First-principles data

cubic TiRu(100) deposited on cubic CdTe(100) | r2SCAN+rVV10 with HSE06 band edges (remark: this method failed a lab check: a barrier's change between two metals on one substrate) | φBn 0.48 eV | φBp 0.81 eV
I4/mmm TiAl3(101) on F-43m CdTe(110) | r2SCAN+rVV10 with HSE06 band edges (remark: this method failed a lab check: a barrier's change between two metals on one substrate) | φBn 0.0370 eV | φBp 1.25 eV
VRh/Si(111) interface | r2SCAN with HSE06 band edges (remark: this method failed its lab check) | φBn 0.41 eV | φBp 0.71 eV
RuO2(110)–ML GaSe interface | r2SCAN+rVV10 with HSE06 band edges (remark: this method failed a lab check: a barrier's change between two contacts, against spectra) | φBn 2.062 eV | φBp 0.926 eV
monolayer HfS2 on ZrSiS | r2SCAN+rVV10 with HSE06 band edges (remark: this method failed a lab check: a barrier's change between two contacts, against spectra) | φBn 0.274 eV | φBp 1.779 eV
hexagonal WN(0001) deposited on orthorhombic PbO(100) | r2SCAN+rVV10 with HSE06 band edges (remark: this method failed a lab check: a barrier's change between two metals on one substrate) | φBn 0.610 eV | φBp 2.29 eV
Ni(111) on ZrO2(100) (polar orthorhombic hafnia structure) | r2SCAN+rVV10 with HSE06 band edges | φBn 1.56 eV; vs experiment: Ni on ZrO2 (cubic): Schottky barrier for electrons = 2.04 eV (single crystal, (001) face, yttria-stabilised, about 0.5 monolayer Al at interface, from gap 5.80 eV minus hole barrier, XPS)
Ta5Sb4 on Si(111) | r2SCAN with HSE06 band edges (remark: this method failed its lab check) | φBn 0.47 eV | φBp 0.65 eV
Fm-3m Al(111) on C2/c Ta2O5(100) | r2SCAN+rVV10 with HSE06 band edges (remark: this method failed a lab check: a barrier's change between two metals on one substrate) | φBn 0.34 eV | φBp 4.34 eV
brookite-structured TiO2(001) covered by Tl(0001) | r2SCAN+rVV10 with HSE06 band edges | φBn 0.493 eV
hexagonal Ta2GaC(0001) deposited on X1-La2SiO5(010) | r2SCAN+rVV10 with HSE06 band edges (remark: this method failed a lab check: a barrier's change between two metals on one substrate) | φBn 2.03 eV | φBp 4.21 eV
P63/mmc Cr2AlC(0001) on Pmc21 ScAlN2(100) [wurtzite (11-20)] | r2SCAN+rVV10 with HSE06 band edges (remark: this method failed a lab check: a barrier's change between two metals on one substrate) | φBn 1.11 eV | φBp 3.10 eV
bixbyite-structured In2O3(110) covered by Au(001) | r2SCAN+rVV10 with HSE06 band edges | φBn 0.47 eV
P42/mnm IrO2(110) on Fm-3m Cs2ZrCl6(100) | r2SCAN+rVV10 with HSE06 band edges (remark: this method failed a lab check: a barrier's change between two metals on one substrate) | φBn 1.49 eV | φBp 3.43 eV
hexagonal WN(10-12) deposited on cubic ZnSe(100) | r2SCAN+rVV10 with HSE06 band edges (remark: this method failed a lab check: a barrier's change between two metals on one substrate) | φBn 1.35 eV | φBp 0.990 eV
VPt/InAlP2(110) interface | r2SCAN with HSE06 band edges (remark: this method failed its lab check) | φBn 1.28 eV | φBp 0.96 eV
hexagonal Mg(10-10) deposited on tetragonal FeF2(110), coincidence cell 3 | r2SCAN+rVV10 with HSE06 band edges (remark: this method failed a lab check: a barrier's change between two metals on one substrate) | φBn 1.61 eV | φBp 2.10 eV
bcc Mo(110) deposited on trigonal SrMg2Sb2(10-11), coincidence cell 2 | r2SCAN+rVV10 with HSE06 band edges (remark: this method failed a lab check: a barrier's change between two metals on one substrate) | φBn 0.341 eV | φBp 0.954 eV
ErSi on Si(001), with segregated Se | r2SCAN with HSE06 band edges (remark: this method failed its lab check; 4f levels left out) | φBn 0.36 eV | φBp 0.76 eV
Fm-3m Al(110) on P63/m Si3N4(10-10), fit 2 | r2SCAN+rVV10 with HSE06 band edges (remark: this method failed a lab check: a barrier's change between two metals on one substrate) | φBn 2.73 eV | φBp 3.06 eV
LaNi3/α-Ga2O3(0001) interface | r2SCAN with HSE06 band edges (remark: this method failed its lab check) | φBn 0.39 eV | φBp 4.23 eV
Pm-3m Cu3Au(111) on Pbcm PbO(100) | r2SCAN+rVV10 with HSE06 band edges (remark: this method failed a lab check: a barrier's change between two metals on one substrate) | φBn 0.93 eV | φBp 1.97 eV
α-Al(111) deposited on rhombohedral RbDyO2(10-14), coincidence cell 3 | r2SCAN+rVV10 with HSE06 band edges (remark: this method failed a lab check: a barrier's change between two metals on one substrate; 4f levels left out) | φBn 1.06 eV | φBp 3.98 eV
La/AlGaAs2(001) interface | r2SCAN with HSE06 band edges (remark: this method failed a lab check: a barrier's change between two contacts on one III–V crystal; this method failed a lab check: a barrier's change between two nitrides or other such compounds on Si or Ge) | φBn 0.342 eV | φBp 1.40 eV